DFT results

r2SCAN+U run on NpGaLiCl6 (P42nm) finished: sizes of spin moments (with spin-orbit coupling, Np) = 2.75 μB, net spin moment (with spin-orbit coupling) = 2.88 μB per formula unit